* Ca2Mo3O8 in P63mc: r²SCAN+U and HSE06 (remark: signs depend on the cell's orientation) piezoelectric strain coefficient d15 7.8 pC/N, piezoelectric strain coefficient d31 1.8 pC/N, piezoelectric strain coefficient d33 -5.3 pC/N
* Zn5Te4Se in P3m1: r²SCAN+rVV10 and r²SCAN (remark: signs depend on the cell's orientation) piezoelectric strain coefficient d15 -0.5 pC/N, piezoelectric strain coefficient d22 -1.3 pC/N, piezoelectric strain coefficient d31 0.1 pC/N, piezoelectric strain coefficient d33 -0.4 pC/N